First-principles data

* CoFe intermetallic (P3m1, no. 156): GGA-PBE unit cell volume (6 atoms) 68.55 Å³
* zinc hydroxide fluoride (Pnma, no. 62): r2SCAN+rVV10 unit cell volume 146.7 Å³, number of atoms in the cell 16
* TiSn3S6Se2 (R-3m): r2SCAN meta-GGA unit cell volume (hexagonal axes, Z = 3) 858.2 Å³
* NbEuNdBaO₆ (P1̄, no. 2): r2SCAN meta-GGA unit cell volume (Z = 2) 304.8 Å³
* Pt₆CuNi₃Al₆ intermetallic (I4mm, no. 107): r2SCAN meta-GGA unit cell volume 442.2 Å³, number of formula units Z 2
* Al₂AsP (P4̄m2, no. 115): HSE06 hybrid DFT unit cell volume 86.72 Å³, number of formula units Z 1, volume per atom 21.68 Å³
* potassium lithium aluminum fluoride KLiAlF₅ (Cmcm, no. 63): GGA-PBE unit cell volume (32 atoms) 382.7 Å³, volume per atom 11.96 Å³
* hafnium molybdenum phosphide HfMoP (P6̄2m, no. 189): r2SCAN meta-GGA unit cell volume 140.5 Å³, number of formula units Z 3, volume per atom 15.61 Å³
* Pd2HfIn (Fm-3m): PET-OMATPES (a learned potential that was trained on r2SCAN), at its own relaxed structure and not DFT's unit cell volume (Z = 4) 280.2 Å³
* TiSiC₂ (R3m, no. 160): SevenNet-l3i5 (machine-learned potential) unit cell volume (hexagonal axes, Z = 6) 281.6 Å³
* copper cobalt sulfide Cu₂CoS₃ (Pmmn, no. 59): GGA-PBEsol unit cell volume 209.8 Å³, number of formula units Z 2
* Ag₂Tl₂SeS (Pmma, no. 51): MACE-MPA-0 (machine-learned potential) unit cell volume (12 atoms) 306.2 Å³
* CrNiSe2 (P-3m1): r2SCAN meta-GGA unit cell volume (4 atoms) 68.01 Å³
* sodium hexafluorotantalate (Fm3̄m, no. 225): GGA-PBE unit cell volume 617.6 Å³, number of formula units Z 4
* BiSb₃Te₆ (Cm, no. 8): r2SCAN+rVV10 unit cell volume 668.6 Å³, number of formula units Z 2, volume per atom 33.43 Å³
* calcium titanium sulfide CaTi₄S₈ (R3̄m, no. 166): r2SCAN meta-GGA unit cell volume (hexagonal axes, Z = 3) 786.6 Å³
* niobium copper silicide Nb₅Cu₄Si₄ (I4/m, no. 87): r2SCAN meta-GGA unit cell volume 372.1 Å³, number of formula units Z 2
* CsKNb2O6 (P4/mmm): MACE-MPA-0 (machine-learned potential) unit cell volume 139.7 Å³, number of formula units Z 1
* Ta4P4TeSe3 (C2): r2SCAN meta-GGA unit cell volume 435.5 Å³, number of atoms in the cell 24
* ZrNbGa intermetallic (I4/mmm, no. 139): r2SCAN meta-GGA unit cell volume (Z = 4) 226.6 Å³
* ScNb₂Zn intermetallic (P4/mmm, no. 123): PET-OMat-S (machine-learned potential) unit cell volume 72.98 Å³, number of formula units Z 1
* UCl4F (I4/m): r2SCAN+rVV10 unit cell volume (Z = 2) 328.2 Å³, volume per atom 27.35 Å³
* fluorite-type silicon(IV) oxide (Fm3̄m, no. 225): GGA-PBEsol unit cell volume (Z = 4) 94.02 Å³, volume per atom 7.835 Å³
* titanium indium nitride Ti₂InN (R3̄m, no. 166): r2SCAN meta-GGA unit cell volume (hexagonal axes, 12 atoms) 172.1 Å³
* cadmium mercury zinc selenide CdHg₃ZnSe₅ (Imm2, no. 44): PET-OMAD-S (machine-learned potential) unit cell volume 545.3 Å³, number of formula units Z 2, volume per atom 27.27 Å³
* La2FeRhTe6 (P2/c): r2SCAN+rVV10 unit cell volume 566.2 Å³, number of atoms in the cell 20
* cubic gallium monoarsenide: OFR2 unit cell volume (Z = 4) 180.1 Å³
* cobalt indium oxide Co₃In₂O₈ (C2/m, no. 12): r2SCAN+U unit cell volume (Z = 2) 270.9 Å³
* barium metaniobate (C2/m, no. 12): HSE06 hybrid DFT unit cell volume (18 atoms) 280.9 Å³
* CrSi₁₅C₈N₃₂ (P1, no. 1): r2SCAN meta-GGA unit cell volume 730.8 Å³, number of formula units Z 1
* Cu₂PdSn intermetallic (Pmn2₁, no. 31): GGA-PBEsol unit cell volume 116.0 Å³, number of atoms in the cell 8
* Ge₃Br₂I₄ (P3̄m1, no. 164): optB88-vdW unit cell volume 317.2 Å³, number of formula units Z 1, volume per atom 35.24 Å³